Computed values

We ran r²SCAN+rVV10 with HSE06 band edges on Fm-3m CdO(100) on R-3c TeO3(10-11) and found that its VBO (CdO relative to TeO3) is 1.93 eV and its CBO (CdO relative to TeO3) is -0.342 eV. When Sr3Cd2As2Se2 [R-3m] is calculated with r²SCANh, the V/N is 28.0 Å³/atom. We ran r²SCAN+rVV10 on the cubic magnesium oxide (100)/tetragonal thorium oxytelluride (001) interface and found that its ideal work of separation is 0.323 J m-2, its minimum distance across the interface d_min is 3.31 Å and its interfacial dipole shift is 0.102 eV. When hcp Ag [P63/mmc] is calculated with DFT-r2SCAN, the average volume of silver atoms by Bader partitioning is 17.3 Å3. We ran r²SCAN+rVV10 on C17H14CuN3S [P-1] and found that its bulk elastic modulus is 15 GPa. When C17H13BrClNO [P-1] is calculated with r²SCAN+rVV10, the electron effective mass in a direction tilted 4 degrees from the a axis is 2.5 m_e, the effective electron mass at 23° to the [111] direction is 8.8 m_e and the effective electron mass at 4° to the [01−1] direction is 44 m_e. We ran DFT-r2SCAN on Y2Ga7 intermetallic [C2/m] and found that its V/N is 20.4 Å³/atom. When yttrium hypocarbide [Cmcm] is calculated with DFT-r2SCAN (remark: elastically unstable), the 11 component of the elastic stiffness tensor in Voigt notation is 162 GPa, the 12 component of the elastic stiffness tensor in Voigt notation is 16.0 GPa, the 13 component of the elastic stiffness tensor in Voigt notation is 27.4 GPa, the 22 component of the elastic stiffness tensor in Voigt notation is 78.4 GPa, the 23 component of the elastic stiffness tensor in Voigt notation is 42.8 GPa and the 33 component of the elastic stiffness tensor in Voigt notation is 141 GPa. When Ca2Zn [C2/m] is calculated with DFT-r2SCAN, the energy above the convex hull is 11 meV per atom, the atomization energy per atom is 2.04 eV atom⁻¹ and the crystal density is 2.53 g/cm³. When Sr5CaAg4Li2 intermetallic [C2/m] is calculated with DFT-r2SCAN, the ⟨dNN⟩ (Li site, 8-fold coordination) is 3.476 Å. When BiNiCrO5 [P-1] is calculated with r²SCAN+U, the me* is 2.80 m_e. We ran r²SCAN, from the elastic constants on TiSn2O6 (titanium tin oxide) [P42/mnm] and found that its longitudinal elastic wave velocity of the polycrystalline aggregate is 7.64 km s⁻¹, its transverse elastic wave velocity vt of the polycrystalline material is 4.14 km s⁻¹ and its Debye temperature (TD) derived from the elastic tensor is 595 K. We ran DFT-r2SCAN on Sc3Rh5B2 (scandium rhodium boride) [P4/mbm] and found that its bare Drude plasma energy is 3.66 eV, its minimum principal-axis bare plasma energy ħω_p,min is 2.71 eV, its energy of the lowest plasmon mode is 13.32 eV, its −Re(ε)/Im(ε) at a wavelength of 633 nm is 0.01, its αs (opaque sample) is 46 % and its visible light transmission (VLT) through a 10 nm film is 32 %. When Y3U2O10 (yttrium uranium oxide) [C2/m] is calculated with DFT-r2SCAN, the bulk elastic modulus is 193 GPa. We ran DFT-r2SCAN on A15 Ti3Ir(100) [Pm-3n] and found that its E_surf is 2.23 J m-2. We ran DFT-r2SCAN on dicalcium ruthenate [Cmce] and found that its magnetic ordering temperature in the mean-field approximation is 606 K, its Weiss constant θ is 606 K and its magnon band width is 429 meV. When Mg8Ru intermetallic [I4/mmm] is calculated with DFT-r2SCAN, the average volume of magnesium atoms by Bader partitioning is 12.8 Å3 and the average volume of ruthenium atoms by Bader partitioning is 65.5 Å3. We ran r²SCAN+D3(BJ)-ATM on Sc substituting for Mo (site 2 of 2) in WTiMo2S8 (tungsten titanium molybdenum sulfide) [Pmm2] (substituted fraction x = 1/4) and found that its substitution energy E_sub is -0.72 eV. We ran PET-OMAD-S (machine-learned potential) on Mg2LaPt [Cmcm] and found that its lowest q = 0 optical phonon frequency ν_opt (minus sign if imaginary) is 69.58 1/cm. When Cr2Fe3Ge2 [R3m] is calculated with DFT-r2SCAN, the volume-normalized absorption cross section of a small nanosphere in water (400–700 nm) is 14 μm²/μm³ and the volume-normalized absorption cross section of a small nanosphere in water (700–1350 nm) is 4.3 μm²/μm³. When HfMn2SiC [Cmcm] is calculated with DFT-r2SCAN, the V/N is 12.6 Å³/atom. We ran DFT-HSE06 on Ce substituting for Hf in o-hafnium(IV) oxide [Pca21] and found that its zero-phonon line for hole capture in charge state -1 is 3.39 eV, its lattice reorganization energy λ (h⁺ capture, initial q = -1) is 0.99 eV, its mean phonon energy ħω for hole capture at q = -1 is 74 meV, its lower-bound estimate of the Huang–Rhys parameter S for hole trapping in charge state -1 is 13.4, its classical hole capture barrier (q = -1) is 1.45 eV and its peak emission energy Eem for hole capture at charge -1 (if radiative) is 2.40 eV. When Nb2Ru3In2 intermetallic [R-3m] is calculated with DFT-r2SCAN, the mean interband ε″ (800–2500 nm) is 26. When Ca3GeO4Cl2 [Pnma] is calculated with DFT-r2SCAN, the energy above the convex hull is 4 meV per atom, the atomization energy per atom is 5.19 eV atom⁻¹ and the crystal density is 3.16 g/cm³.